r2SCAN meta-GGA predicts that non-crystalline (Y2O3)0.333(ZrO2)0.667 (remark: a learned potential made the glass) has a static dielectric constant of 21.8.
r2SCAN meta-GGA predicts that Zr8Pd3Ag (P4/mmm) has a reflectance (450 nm) of 61 %, a reflectance (550 nm) of 61 %, a reflectance (633 nm) of 63 % and a reflectance (650 nm) of 64 %.
r2SCAN meta-GGA predicts that orthorhombic Sr2MnHfS5 (Cmc21) (at T = 600 K) has a median speed (heat carriers along the worst direction) of 1.4 km/s and a median lifetime (heat carriers along the worst direction) of 8.1 ps.
r²SCAN+rVV10 gives CuInSiSe4 (I-4) (at 300 K) a frequency below which heat is carried (50%) of 31 cm-1 and a frequency below which heat is carried (90%) of 54 cm-1.
r²SCAN+rVV10 with HSE06 band edges predicts that hexagonal CdSe (10-10) with a cubic AcH2 (111) overlayer (remark: this method failed a lab check: a barrier's change between two metals on one substrate) has an electron barrier of -0.31 eV and a hole barrier of 1.77 eV.
r2SCAN meta-GGA predicts that tetragonal Ca2Pt4InGe3 (P-4m2) has an interband ε2 (0.5 eV) of 82, an interband ε2 (0.75 eV) of 56, an interband ε2 (1 eV) of 36, an interband ε2 (1.25 eV) of 22, an interband ε2 (1.5 eV) of 18 and an interband ε2 (2 eV) of 14.
HSE06 hybrid DFT gives orthorhombic CaZn2O3 (Immm) (at a pressure of 15 GPa) a longest distance from O to its first shell of neighbours of 2.053 Å and a change in volume of -9.010 %.
r2SCAN meta-GGA gives InHf4N3 (P63/mmc) a volume of 14.1 Å³ per atom.
r2SCAN meta-GGA predicts that tetragonal Mg2CrPt9 (P4/mmm) has a log moment slope with log volume of 0.89 and a hydrostatic bulk modulus of 213 GPa.
r²SCAN+rVV10 and HSE06 gives triclinic CuSn(NH3)2(OH)6 (P-1) a highest polar longitudinal frequency of 3577 cm-1.
r²SCAN+rVV10 gives cubic Ag3PO4 (110)/cubic Y3Al5O12 (110) a shortest distance across of 1.79 Å.
r2SCAN meta-GGA predicts that ZrTi3Ru4 (Pmmm) has a plasma frequency of 4.69 eV, a rms Fermi velocity of 7.21 ×10⁵ m/s, a resistivity times mean free path of 16.4 ×10⁻¹⁶ Ω m², a lowest plasma frequency of 4.51 eV, a highest plasma frequency of 4.81 eV and a resistivity times mean free path along best axis of 15.6 ×10⁻¹⁶ Ω m².
CAM-B3LYP predicts that tetragonal MnGe4S5 (I4) (ferromagnetic (101) planes stacked antiferromagnetically) has a magnetic moment of 0.00 μB per atom.
r²SCAN with HSE06 band edges gives substitutional Zn on the Zr site in ferroelectric orthorhombic zirconium(IV) oxide (at the allowed chemical potentials that minimize its formation energy) (remark: further charges may be stable) a formation energy with Fermi level at valence band top (charge 0) of 3.48 eV and a formation energy with Fermi level at valence band top (charge -2) of 6.07 eV.
r2SCAN meta-GGA gives orthorhombic GdNiAl4 (Cmcm) a largest spin moment within a sphere of 7.13 μB.
DFT (PBEsol) gives cubic LaCeMn2Al6 (Fm-3m) (remark: doubtful) a magnetic moment of 0.07 μB per atom.